Calculations on SrCa₂LaRu in P4/mmm with DFT (PBEsol) yield a volume of the conventional unit cell of 172.7 Å³ and a number of atoms in the cell of 5.
Calculations on InAlAsSb in P3m1 with DFT (PBE) yield a volume of the conventional unit cell of 118.0 Å³ and a number of atoms in the cell of 4.
Calculations on SnWSe₄ in P2/m with rev-vdW-DF2 yield a volume of the conventional unit cell of 143.9 Å³ and a number of formula units Z of 1.
With hybrid DFT (HSE06), we obtain for YHfAs in P4/nmm a volume of the conventional unit cell of 131.8 Å³ and a number of atoms in the cell of 6.
Calculations on ScTaRu in Pmmm with PET-OMat-S (machine-learned potential) yield a volume of the conventional unit cell of 209.2 Å³ and a number of formula units Z of 4.
Calculations on BaNd₂Ti₃O₁₀ in P2₁/m with RPBE yield a volume of the conventional unit cell (Z = 4) of 882.6 Å³ and a volume per atom of 13.79 Å³.
Calculations on Sc₂BeC₂ in I4/mmm with DFT (r2SCAN) yield a volume of the conventional unit cell (Z = 2) of 127.0 Å³.
With r2SCAN+U, we obtain for Mo₂O₃ in R3̄c a volume of the conventional unit cell (hexagonal axes, Z = 6) of 361.2 Å³.
With r2SCAN+rVV10, we obtain for CsTa₅Te₁₀ in Amm2 a volume of the conventional unit cell of 1160 Å³ and a number of formula units Z of 2.
Calculations on Pt in Fm-3m with GFN1-xTB (tight binding) yield a volume of the conventional unit cell of 69.13 Å³ and a number of atoms in the cell of 4.
Calculations on Sr₂ZrHfO₆ in P4/mmm with MACE-MPA-0 (machine-learned potential) yield a volume of the conventional unit cell of 144.9 Å³ and a number of atoms in the cell of 10.
Calculations on GaSc₃AlN₅ in P1 with PET-MAD-S 1.6 (machine-learned potential) yield a volume of the conventional unit cell of 129.6 Å³, a number of atoms in the cell of 10 and a volume per atom of 12.96 Å³.
With PET-OMat-S (machine-learned potential), we obtain for H₂PbCr₂As₂O₁₀ in C2/m a volume of the conventional unit cell (34 atoms) of 406.9 Å³.
With MACE-MPA-0 (machine-learned potential), we obtain for LiSr₂AgSb₂ in P6̄m2 a volume of the conventional unit cell (Z = 1) of 169.1 Å³ and a volume per atom of 28.19 Å³.
Calculations on ThSn₃N in R3̄m with DFT (PBE) yield a volume of the conventional unit cell (hexagonal axes, Z = 6) of 773.7 Å³.
With PET-OMat-S (machine-learned potential), we obtain for MgCu₃Ga₂ in P6₃/mmc a volume of the conventional unit cell of 174.7 Å³ and a number of formula units Z of 2.